formula  symmetry  method  result
Al3NAs2  I-4m2  DFT-PBE  cell volume (12 atoms) 218.7 Å³; volume per atom 18.22 Å³
Mg1 Pt1 Rh1 Sc1  P$\bar{4}$2m, tetragonal  DFT-r2SCAN  cell volume (Z = 4) 256.4 Å³